trigonal BaSbAsO₆ (P312, #149), T = 600 K / DFT (r2SCAN) / frequency below which heat is carried in 100 nm grains (50%): 83 cm-1 / frequency below which heat is carried in 100 nm grains (90%): 290 cm-1
monoclinic PtSnF₆ (C2/m, #12), T = 300 K / r2SCAN+rVV10 / frequency below which heat is carried in 100 nm grains (50%): 50 cm-1 / frequency below which heat is carried in 100 nm grains (90%): 201 cm-1